Simulation summary

Crystal  Symmetry  System  Method  Result
CoNi2Ge2  Pbcm  -  r²SCAN  density 8.57 g/cm³; cohesive energy 4.51 eV/atom; states at Fermi level 0.467 per eV per atom
sodium bismuth sulfide (NaBiS2)  R-3m, No. 166  -  r²SCAN  lowest optical phonon at the zone centre (negative if imaginary) 78.29 cm⁻¹
Sb6As8Te21  P31c  no spin  r2SCAN+rVV10  density 6.00 g/cm³; cohesive energy 2.71 eV/atom
NaYbAsS4  Ama2, No. 40  -  r²SCAN  quadrupole coupling size (As) 19.3 MHz; highest NQR line (As) 9.92 MHz
scheelite strontium tungstate  I4_1/a, No. 88  -  derived from r2SCAN and from AFQMC on cohesion (with the RPA's size correction)  cohesive energy by AFQMC per volume 0.4374 eV/Å³
junction between Sr0.5Pb0.5SnO3 and KTaO3, pseudomorphic on KTaO3(001)  -  -  a dielectric-dependent hybrid + SOC  hole barrier from the first layer into the second 0.739 eV; calculated first layer's gap 3.373 eV; calculated second layer's gap 3.775 eV
BaAg2Sn  R-3m, No. 166  -  r²SCAN  interband ε2 (0.5 eV) 15; interband ε2 (0.75 eV) 35; interband ε2 (1 eV) 21; interband ε2 (1.25 eV) 18; interband ε2 (1.5 eV) 17; interband ε2 (2 eV) 12
LaY2Cu2  P4/mbm, No. 127  -  r²SCAN  electrons per atom (filled shells, La 5d) 2.7; band centre from the Fermi level (filled shells, La 5d) -1.25 eV; electrons per atom (filled shells, La 4f) 0.1; band centre from the Fermi level (filled shells, La 4f) -0.89 eV; electrons per atom (filled shells, Y 4d) 2.0; band centre from the Fermi level (filled shells, Y 4d) -1.60 eV